Q: What does r²SCAN+rVV10 give for germanium monophosphide (R3m)?
A: The interband contribution to ε2 at 3 eV is 8.1 and the interband contribution to ε2 at 5 eV is 14.

Q: What does r²SCAN+rVV10 give for the barium strontium manganese sulfide BaSrMnS3 (Pnma)?
A: The largest local spin moment inside an integration sphere is 4.03 Bohr magnetons and the min E(other magnetic orders) − min E(altermagnetic orders) is -58 meV per magnetic atom.

Task: estimate the HSE06 hybrid DFT result for a Se-on-Si antisite (Se_{Si}) in olivine-type Ca2SiSe4.
Answer: (+2/0) CTL above the VBM 0.93 eV, (+2/0) CTL below the CBM 2.53 eV, (0/−1) CTL above the VBM 2.10 eV, (0/−1) CTL below the CBM 1.35 eV, (−1/−2) CTL above the VBM 2.19 eV and (−1/−2) CTL below the CBM 1.26 eV

Task: estimate the r²SCAN+rVV10 result for C16H16N6O8 (C2).
Answer: C44 9.5 GPa, C55 5.7 GPa, C66 1.5 GPa, C15 2.9 GPa, C25 3.2 GPa and C35 -1.7 GPa

Q: What does r²SCAN+U give for Ca2YMoO6 (P21/c)?
A: The ratio of bulk modulus to shear modulus is 2.04, the vl is 7.31 km s⁻¹, the sound velocity vT (shear mode) is 3.98 km s⁻¹, the mean sound velocity vm is 4.44 km s⁻¹, the Debye temperature θD is 563 K and the minimum phonon thermal conductivity is 1.5 W/(m K).

Q: What does HSE06 hybrid DFT give for C26H26S2 (P-1)?
A: The computed direct band gap is 3.12 eV and the computed Eg^SOC is 3.12 eV.

Task: estimate the r²SCAN+U result for Tl2Co3AcF12 (R-3).
Answer: Ac 6d PDOS per atom integrated over occupied states 0.8, DOS-weighted average of E − EF over occupied Ac 6d states -4.47 eV, Ac 5f PDOS per atom integrated over occupied states 0.4, DOS-weighted average of E − EF over occupied Ac 5f states -4.21 eV, F 2p PDOS per atom integrated over occupied states 5.6 and DOS-weighted average of E − EF over occupied F 2p states -3.83 eV

Task: estimate the PBEsol+DMFT result for Ta2Mo2CN (P-3m1).
Answer: largest long-lived d-shell local moment in the paramagnetic state 0.127 Bohr magnetons, largest unscreened (instantaneous) d-shell local moment 1.778 Bohr magnetons and mass enhancement factor 1.092

Task: estimate the r2SCAN meta-GGA result for elpasolite Rb2NaNiF6.
Answer: volume 14.4 Å³ per atom

Task: estimate the HSEsol result for the lead silicide PbSi2 (P2/m).
Answer: computed Eg 0.00 eV

Q: What does r2SCAN meta-GGA give for InAl3P3Sb (P3m1)?
A: The harmonic mean of the directional hole effective masses is 0.292 mₑ.

Task: estimate the r2SCAN meta-GGA result for the V-W-Rh compound V2WRh5 (Pbam).
Answer: partial DOS of V 3d states at EF per eV and V atom 0.76, partial DOS of W 5d states at EF per eV and W atom 0.85 and partial DOS of Rh 4d states at EF per eV and Rh atom 0.46